Calculated properties

CoMn2O4 (Cm)
functional: r²SCAN+U
total spin moment: 5.00 μB/formula unit

CsNbO3 (P4mm, #99)
functional: r²SCAN+rVV10
total spin moment: 0.00 μB/formula unit

V2O5 (Fdd2, #43)
functional: r2SCAN
total spin moment: 0.00 μB/formula unit

YMnSi (P4/nmm, #129)
functional: r2SCAN
remark: other calculations of this phase find no net moment
total spin moment: 1.95 μB/formula unit

Sc2MnMoO6 (R3)
functional: OFR2
remark: another spin order may be lower
total spin moment: 4.92 μB/formula unit

AgCuCd2F8 (P-1, #2)
functional: r2SCAN
total spin moment: 0.00 μB/formula unit

Sc5N4 (C2/m, #12)
functional: PBEsol
total spin moment: 0.00 μB/formula unit

(NH4)7SbH4(TeBr6)4 (P-43m, #215)
functional: HSE06+D3
total spin moment: 0.00 μB/formula unit